With PBEsol, we obtain for Sr5Cu (space group P4/mmm) (remark: without LO-TO splitting) a maximum zone-center phonon frequency (no LO-TO splitting) of 123 cm⁻¹.

Calculations on Na2YInO4 (space group P2/m, #10) with HSE06 yield a Debye temperature derived from elastic moduli of 475.9 K.

Calculations on n-type carriers in Cd2ZnS3 (space group Imm2, #44) with HSE06+SOC yield a maximum PF/τ at 300 K of 1.7 ×10¹⁰ W/(m K² s), a maximum PF/τ at 600 K of 4.7 ×10¹⁰ W/(m K² s) and a maximum PF/τ at 900 K of 8.5 ×10¹⁰ W/(m K² s).

With r²SCAN, we obtain for the (112) surface of CaCu2F8 (space group I422) (ending in F over 2 F, from the bulk band edges) a surface ionization potential (IP) of 9.50 eV.

With r²SCAN, we obtain for GdReH9 (space group P63/mmc) a principal EFG component V_zz at the Gd site of -15.8 ×10²¹ V/m², a η of the EFG at Gd of 0.08, a magnitude of the Gd quadrupole coupling constant of 485 MHz, a Gd NQR frequency ν_NQR (highest line) of 243 MHz, a principal EFG component V_zz at the Re site of 2.07 ×10²¹ V/m² and a η of the EFG at Re of 0.54.

With r2SCAN+rVV10, we obtain for C36H24N6O8S4Zn2 (space group P-1) a principal EFG component V_zz at the Zn site of 3.26 ×10²¹ V/m², a η of the EFG at Zn of 0.43, a magnitude of the Zn quadrupole coupling constant of 9.63 MHz and a Zn NQR frequency ν_NQR (highest line) of 2.79 MHz.

Calculations on the amorphous TiZnO3/GaN insulator-semiconductor interface with r2SCAN with hybrid band edges (remark: a learned potential made the glass) yield a valence band offset (hole barrier) of 0.695 eV.

Calculations on Cs3FeSe4 (space group I4/mmm) with PBEsol (remark: not the ground state) yield a ΔE_f of -0.62 eV per atom.

Calculations on ScMg3 (space group Pm-3m, #221) with r²SCAN yield a 3d orbital population per Sc atom (occupied states) of 2.3 and an occupied Sc 3d band centre relative to E_F of -0.82 eV.

With r2SCAN+U, we obtain for MgInVO4 (space group C2/m, #12) a splitting between the top valence band and the next same-spin band of 0.01 eV.

Calculations on Zn2SnGeN4 (space group Pmn21, #31) (600 K) with r²SCAN yield a phonon frequency below which 50% of the heat is carried for a grain size of 100 nm of 89 cm⁻¹ and a phonon frequency below which 90% of the heat is carried for a grain size of 100 nm of 200 cm⁻¹.

Calculations on NbPt2Zn3 (space group P4/mmm, #123) with PET-OMat-S (machine-learned potential) yield an atomic volume of 15.3 Å3/atom.

Calculations on C16H8O8Th (space group C2/c, #15) with r2SCAN+rVV10 yield a bulk modulus B_0 of 26 GPa.

With TASK, we obtain for Ga2AlBAs4 (space group P-42m, #111) a harmonic mean of the directional hole effective masses of 0.210 mₑ.

With rev-vdW-DF2, we obtain for HfPt2SSe5 (space group Cm, #8) an atomic volume of 22.2 Å3/atom.

Calculations on Sb4As2Se3 (space group C2/m, #12) with r2SCAN+rVV10 yield a mean Bader basin volume V_Bader of Sb of 24.5 Å^3, a mean Bader basin volume V_Bader of As of 30.9 Å^3 and a mean Bader basin volume V_Bader of Se of 29.7 Å^3.